Computed values

Compound  Symmetry  Theory  Result
La2YAlO6  I4/m  DFT (PBEsol)  unit cell volume 255.8 Å³; number of formula units Z 2; volume per atom 12.79 Å³
orthorhombic WBi₃  Cmce  r2SCAN+rVV10  unit cell volume 3753 Å³; number of formula units Z 32
kesterite Cu₂CdGeS₄  -  MS0  unit cell volume (16 atoms) 318.6 Å³
tetragonal ZrSc₇Bi₄  I4̄2m  r2SCAN+SOC  unit cell volume 585.5 Å³; number of atoms in the cell 24
rhombohedral CdAsSe₃  R3̄  r2SCAN+D3(BJ)  unit cell volume (hexagonal axes) 772.3 Å³; number of formula units Z 6
monoclinic GaRuO₄  P2/c  r2SCAN meta-GGA  unit cell volume 122.0 Å³; number of atoms in the cell 12; volume per atom 10.17 Å³
vacancy-ordered double perovskite Cs₂TeCl₆  -  DFT (PBEsol)  unit cell volume 1136 Å³; number of atoms in the cell 36; volume per atom 31.56 Å³
HfOSe  P4/nmm  r2SCAN meta-GGA  unit cell volume 105.1 Å³; number of atoms in the cell 6; volume per atom 17.52 Å³
monoclinic Ti₃TaW  C2/m  r2SCAN meta-GGA  unit cell volume (Z = 4) 338.8 Å³
La2YAg  I4/mmm  r2SCAN meta-GGA  unit cell volume (Z = 4) 493.4 Å³
C18H14N4O2S  P-1  r2SCAN+rVV10  unit cell volume (78 atoms) 772.2 Å³; volume per atom 9.900 Å³
trigonal CuSbTe₂  P3m1  DFT-LDA  unit cell volume (4 atoms) 118.9 Å³
hexagonal ordered Ta₀.₅Nb₀.₅N  P6̄m2  MACE-MPA-0 (machine-learned potential)  unit cell volume (4 atoms) 43.64 Å³
monoclinic Fe₂GaN  P2₁  DFT (PBEsol)  unit cell volume 83.02 Å³; number of atoms in the cell 8; volume per atom 10.38 Å³
Gd2CoGe2  C2/m  r2SCAN meta-GGA  unit cell volume 408.2 Å³; number of formula units Z 4
hexagonal W₃ReS₈  P6̄m2  vdW-DF-cx  unit cell volume (12 atoms) 210.0 Å³
orthorhombic CaMg₅Sn₂  Immm  r2SCAN meta-GGA  unit cell volume 410.2 Å³; number of formula units Z 2
monoclinic AuBiO₂  P2₁/m  rev-vdW-DF2  unit cell volume 140.5 Å³; number of atoms in the cell 8
monoclinic ZrTiTa₄Mo₆  C2/m  rMS-RPBEl  unit cell volume 400.5 Å³; number of formula units Z 2
tetragonal Cu₂As  P4/nmm  r2SCAN+rVV10  unit cell volume (6 atoms) 82.77 Å³
diamond cubic Si  Fd3̄m  r2SCAN meta-GGA  unit cell volume 161.4 Å³; number of atoms in the cell 8
orthorhombic MnCoP  Pnma  MACE-MPA-0 (machine-learned potential)  unit cell volume 135.2 Å³; number of atoms in the cell 12
Y3BiTe2  P-3m1  r2SCAN+rVV10  unit cell volume (6 atoms) 177.9 Å³
tetragonal CuAl₃PN₅  P4̄2₁m  r2SCAN+rVV10  unit cell volume 400.0 Å³; number of formula units Z 4
monoclinic Mg₇Al₂₂O₄₀  Cm  r2SCAN meta-GGA  unit cell volume (138 atoms) 1292 Å³; volume per atom 9.360 Å³
cubic GdLaNi₄  F4̄3m  DFT (PBEsol)  unit cell volume 366.9 Å³; number of atoms in the cell 24
cubic TmZn  Pm3̄m  r2SCAN0  unit cell volume (2 atoms) 43.08 Å³; volume per atom 21.54 Å³
tetragonal Nb₇Au  P4/mmm  GFN1-xTB (tight binding)  unit cell volume 143.0 Å³; number of formula units Z 1
monoclinic Ag₂CaO₂  C2/c  revPBE  unit cell volume (20 atoms) 383.9 Å³
rhombohedral Ca₃Rh₂(SeO₃)₆  R3̄c  r2SCAN meta-GGA  unit cell volume (hexagonal axes, Z = 6) 2457 Å³
zinc-blende Sn₀.₅Ge₀.₅  -  DFT (PBEsol)  unit cell volume 230.5 Å³; number of atoms in the cell 8
ScZn2Sb  I4/mmm  r2SCAN meta-GGA  unit cell volume 154.7 Å³; number of formula units Z 2